compound; space group; system; theory; remark; result; expt.
AuMnO3; P21/m, no. 11; T/K = 600; r2SCAN+U; -; "median heat-carrier speed in the most thermally conductive direction 2.3 km/s; median relaxation time of heat-carrying phonons along the highest-κ direction 9.2 ps"; -
C16H15BrN2O2; Cc, no. 9; -; r2SCAN+rVV10 shifted to the HSE06 gap; -; "n(589 nm) at 41° from the a axis 1.63; b-axis refractive index at 589 nm 2.14; principal index of refraction at λ = 589 nm with vibration direction 33° from c 3.15"; -
Au2F8Sr; Pnnm, no. 58; -; r2SCAN shifted to the HSE06 gap; -; "long-wavelength refractive index 1.60; electronic dielectric constant 2.55; refractive index at 589 nm 1.62; long-wavelength Δn 0.225; birefringence at 589 nm 0.243; Abbe no. 44"; -
NbN/GaAs(110); -; -; r2SCAN with HSE06 band edges; "this method failed a lab check: a barrier's change between two contacts on one III–V crystal; this method failed a lab check: a barrier's change between two nitrides or other such compounds on Si or Ge"; "Schottky barrier to the conduction band 0.740 eV; Schottky barrier to the valence band 0.486 eV"; NbN on GaAs: Schottky barrier for electrons = 0.73 eV (n-type, after 800 C 10 s anneal, I-V)
ordered Cd0.25Zn0.75S0.75Se0.25; P3m1, no. 156; neutral vacant Cd site, 32-atom supercell; TM; doubtful: the moment doesn't fit the electron count, so bands are partly filled on this k-mesh; "net spin magnetization integrated over the cell 0.829 μB; largest single-site spin moment (m_max) 0.110 μB"; -
Br6Ce2Cs; P-31m, no. 162; -; r2SCAN+U; -; "avg. Bader charge (Cs) 0.89 e; avg. Bader charge (Ce) 1.82 e; avg. Bader charge (Br) -0.75 e"; -
K2NaCu2Cl6; C2/m; -; r2SCAN+rVV10; -; cell volume per atom 25.8 Å3/atom; -
PtSi on Cd2SeTe(001); -; -; r2SCAN with HSE06 band edges; "this method failed a lab check: a barrier's change between two contacts on one III–V crystal; this method failed a lab check: a barrier's change between two nitrides or other such compounds on Si or Ge"; "Schottky barrier to the conduction band 0.06 eV; Schottky barrier to the valence band 1.04 eV"; -